Calculated properties

TaTi<sub>3</sub> (I4/mmm, tetragonal) by DFT (LDA) → formation enthalpy 0.1 eV per atom
C<sub>10</sub>H<sub>15</sub>N<sub>5</sub>O<sub>2</sub> (P-1, triclinic) by r2SCAN+rVV10 → C44 5.2 GPa, C55 9.5 GPa, C66 5.1 GPa, C14 0.9 GPa, C15 2.4 GPa, C16 2.0 GPa